{"formula": "intermetallic Ti₄NiAg", "sg": "P4/mmm", "xc": "r2SCAN", "unit-cell volume [Å³]": 94.73, "number of formula units Z": 1}
{"formula": "intermetallic RbPt₂Cd₃", "sg": "Cmcm", "xc": "r2SCAN", "unit cell volume (Z = 4) [Å³]": 588.7}
{"formula": "Ge₄C", "sg": "Imma", "xc": "GFN1-xTB (tight binding)", "cell volume [Å³]": 389.2, "number of formula units Z": 4}
{"formula": "LaNi2Si", "sg": "R-3m", "xc": "rVV10", "volume of the unit cell (hexagonal axes) [Å³]": 214.7, "number of atoms in the cell": 12}
{"formula": "barium ruthenium oxide (BaRuO₃)", "sg": "P6₃mc", "xc": "PBEsol", "cell volume V [Å³]": 142.3, "number of formula units Z": 2}
{"formula": "Fr₄Sb₂S₅", "sg": "Cm", "xc": "r2SCAN+rVV10", "conventional cell volume (22 atoms) [Å³]": 822.6, "volume per atom [Å³]": 37.39}
{"formula": "KNaTeO₃", "sg": "P3̄", "xc": "HSE06", "unit cell volume (12 atoms) [Å³]": 211.0}
{"formula": "La3Au8Al3", "sg": "Immm", "xc": "r2SCAN", "unit cell volume [Å³]": 593.9, "number of formula units Z": 2}
{"formula": "lutetium nitride (Lu₃N₂)", "sg": "R3̄m", "xc": "HSE06", "cell volume (hexagonal axes, 15 atoms) [Å³]": 252.0}
{"formula": "SrYPb4", "sg": "I-4m2", "xc": "PBEsol", "unit cell volume [Å³]": 388.1, "number of formula units Z": 2}
{"formula": "VReCo2B2", "sg": "Pmn21", "xc": "r2SCAN", "volume of the unit cell [Å³]": 114.1, "number of atoms in the cell": 12}
{"formula": "copper titanium telluride (Cu₄TiTe₄)", "sg": "P4̄3m", "xc": "r2SCAN+rVV10", "unit-cell volume (Z = 1) [Å³]": 210.7}
{"formula": "intermetallic YZn", "sg": "Fm3̄m", "xc": "PET-OMAD-S (machine-learned potential)", "cell volume (8 atoms) [Å³]": 197.8}
{"formula": "Pt3TeS4Se", "sg": "R3", "xc": "r2SCAN+D3(BJ)", "volume of the unit cell (hexagonal axes) [Å³]": 539.8, "number of formula units Z": 3, "volume per atom [Å³]": 19.99}
{"formula": "intermetallic SrIrGa₃", "sg": "I4mm", "xc": "PBEsol", "volume of the conventional unit cell (Z = 2) [Å³]": 199.7, "volume per atom [Å³]": 19.97}
{"formula": "lanthanum gold silicide (LaAuSi)", "sg": "Pmmm", "xc": "r2SCAN", "unit-cell volume (6 atoms) [Å³]": 140.0, "volume per atom [Å³]": 23.33}
{"formula": "magnesium iron tungsten oxide (Mg₂FeWO₆)", "sg": "P2₁/c", "xc": "r2SCAN+U", "unit cell volume (20 atoms) [Å³]": 210.8}
{"formula": "strontium copper sulfide (SrCu₂S₂)", "sg": "P3̄m1", "xc": "PBEsol", "volume of the unit cell [Å³]": 89.14, "number of formula units Z": 1, "volume per atom [Å³]": 17.83}
{"formula": "intermetallic Fe₁₃CoIr₂", "sg": "P4/mmm", "xc": "PBEsol", "volume of the conventional unit cell [Å³]": 185.2, "number of formula units Z": 1}
{"formula": "Sn₄GeSi₇", "sg": "Cm", "xc": "r2SCAN", "unit cell volume (Z = 2) [Å³]": 597.1}
{"formula": "cadmium zinc oxide (Cd₅ZnO₆)", "sg": "P4̄m2", "xc": "PBEsol", "unit cell volume (12 atoms) [Å³]": 225.4}
{"formula": "NdNiSi3", "sg": "I4mm", "xc": "r2SCAN", "unit-cell volume (Z = 2) [Å³]": 163.2, "volume per atom [Å³]": 16.32}
{"formula": "intermetallic MgPt₂Co", "sg": "C2/m", "xc": "r2SCAN", "unit cell volume [Å³]": 114.9, "number of formula units Z": 2, "volume per atom [Å³]": 14.36}
{"formula": "thallium bismuth sulfide (TlBiS₂)", "sg": "R3m", "xc": "SCAN", "conventional cell volume (hexagonal axes) [Å³]": 329.5, "number of formula units Z": 3}
{"formula": "lithium tin selenide (LiSn₄Se₅)", "sg": "I4/m", "xc": "r2SCAN", "unit-cell volume (20 atoms) [Å³]": 508.6}
{"formula": "magnesium mercury telluride (MgHgTe₂)", "sg": "Pmn2₁", "xc": "LDA", "conventional cell volume [Å³]": 240.3, "number of formula units Z": 2, "volume per atom [Å³]": 30.04}
{"formula": "In₄PSb₃", "sg": "R3m", "xc": "HSE06", "volume of the conventional unit cell (hexagonal axes) [Å³]": 783.2, "number of formula units Z": 3}
{"formula": "TiO2", "sg": "Pnma", "xc": "PET-MAD-S 1.6 (machine-learned potential)", "cell volume (Z = 4) [Å³]": 191.6, "volume per atom [Å³]": 15.96}
{"formula": "La₆C₂BiSb", "sg": "Fm3̄m", "xc": "r2SCAN", "conventional cell volume (40 atoms) [Å³]": 1129, "volume per atom [Å³]": 28.23}
{"formula": "yttrium indium aluminum nitride (YInAl₂N₄)", "sg": "P2/m", "xc": "PBEsol", "unit cell volume (8 atoms) [Å³]": 86.60}
{"formula": "Sr₂InO₃I", "sg": "P4/nmm", "xc": "r2SCAN+rVV10", "cell volume [Å³]": 279.9, "number of atoms in the cell": 14}
{"formula": "MgZn₃SeTe₃", "sg": "Pmm2", "xc": "MACE-MPA-0 (machine-learned potential)", "unit cell volume [Å³]": 233.8, "number of formula units Z": 1}